EuHfSi2O7 (C2) / DFT-r2SCAN / site-projected magnetic moment of Eu 6.67 μB
L11 PtCu (R-3m) / TM / theoretical electronic band gap 0.00 eV
BaN2 (C2/c) / DFT-r2SCAN / magnitude of e²qQ/h at the N site 0.866 MHz / N NQR frequency ν_NQR (highest line) 0.864 MHz
Y6Pt2Zn (Immm) / DFT-r2SCAN / ⟨q_Bader⟩(Y) 1.18 e / ⟨q_Bader⟩(Pt) -2.44 e / ⟨q_Bader⟩(Zn) -2.20 e
Mg5TeSe4 (I-4m2), valence-band holes / r²SCAN with spin–orbit coupling / Seebeck coefficient S at T = 300 K and doping concentration 1e+18 cm⁻³ 640 μV/K / Seebeck coefficient S at T = 300 K and doping concentration 1e+19 cm⁻³ 442 μV/K / Seebeck coefficient S at T = 300 K and doping concentration 1e+20 cm⁻³ 247 μV/K / Seebeck coefficient S at T = 300 K and doping concentration 1e+21 cm⁻³ 67 μV/K
Co6Ni4Pd3Cu11 (I4/mmm), u: 6.8, double counting: fixed, bands: pbesol, kelvin: 600 / PBEsol+DMFT at 600 K with U = 6.8 eV and a fixed double counting / magnetic-ion character at the poorer band edge in DMFT, set to 0 if gapless or if a wide band determines the gap 0.00 %
TiNiAuZn (F-43m) / DFT-r2SCAN / unscreened plasma energy of the conduction electrons 4.72 eV / energy of the lowest plasmon mode 13.04 eV / solar-weighted absorptance of an optically thick sample 43 % / light transmittance τ_v of a 10 nm layer 25 % / mean ε2 over 800–2500 nm (interband only, no Drude term) 29
tetragonal NbP(101) grown on tetragonal ZrSiO4(100) / r²SCAN+rVV10 / closest atomic contact across the interface 2.09 Å / interfacial dipole 0.13 eV